Simulation summary

## CaIn2O4 in Pnma
DFT (r2SCAN) results
electron effective mass along b: 0.27 m_0
conduction-band effective mass along a: 0.28 m_0
electron mass parallel to the c-axis: 0.31 m_0

## orthorhombic NaBO4H4 in #19
DFT (r2SCAN) results
electron effective mass along b: 0.53 m_0
conduction-band effective mass along a: 0.53 m_0
electron mass parallel to the c-axis: 0.57 m_0

## orthorhombic Dy2Se3 in #62
DFT (r2SCAN) results
electron effective mass along b: 0.35 m_0
electron mass parallel to the c-axis: 0.45 m_0
conduction-band effective mass along a: 0.52 m_0

## triclinic C15H13BrN2 in #2
r2SCAN+rVV10 results
effective electron mass at 10° to the c direction: 1.2 m_0
m_e* (26° from [01−1]): 3.8 m_0
electron effective mass m* parallel to the reciprocal axis a*: 49 m_0

## RbKV2Cl8 in R-3
r2SCAN+U+rVV10 results
electron effective mass in the ab plane: 16 m_0
electron mass parallel to the c-axis: 17 m_0

## orthorhombic YLi5S4 in #71
DFT (r2SCAN) results
conduction-band effective mass along a: 0.32 m_0
electron effective mass along b: 0.47 m_0

## monoclinic Ba2GeO2Te2 in #11
r2SCAN+rVV10 results
electron mass parallel to the c-axis: 0.12 m_0
electron effective mass m* parallel to the reciprocal axis a*: 0.92 m_0
electron effective mass along b: 0.99 m_0

## triclinic C9H9N3O6RbS2V in #2
r2SCAN+rVV10 results
electron mass parallel to the c-axis: 13 m_0

## scheelite-type RuCsO4
DFT (r2SCAN) results
electron effective mass in the ab plane: 7.3 m_0
electron mass parallel to the c-axis: 6.1 m_0

## PbCu2(SeO3)3 in P-1
DFT (r2SCAN) results
conduction-band effective mass along a: 28 m_0

## Na2Sn(PO4)2 in P-3
DFT (r2SCAN) results
electron effective mass in the ab plane: 0.61 m_0
electron mass parallel to the c-axis: 0.72 m_0

## orthorhombic C6H8NNaO5 in #46
r2SCAN+rVV10 results
electron effective mass along b: 2.6 m_0
electron mass parallel to the c-axis: 4.3 m_0
conduction-band effective mass along a: 4.4 m_0

## tetragonal FeCsF4 in #129
r2SCAN+U results
electron effective mass in the ab plane: 45 m_0

## monoclinic Cs2Ge2S5 in #15
r2SCAN+rVV10 results
electron mass 4° off the a-axis: 0.82 m_0
electron effective mass along b: 0.85 m_0
electron m* at 4° relative to the a–b plane normal: 2.0 m_0

## monoclinic Nb2CaSr3O9 in #14
DFT (r2SCAN) results
electron effective mass along b: 0.93 m_0
m_e* (15° from [101]): 1.3 m_0
m_e* (5° from [10−1]): 1.8 m_0

## triclinic Sr(ClO4)2·4H2O in #2
r2SCAN+rVV10 results
effective electron mass at 7° to the c direction: 0.53 m_0
m_e* (5° from [1−10]): 0.58 m_0
m_e* (13° from [110]): 0.61 m_0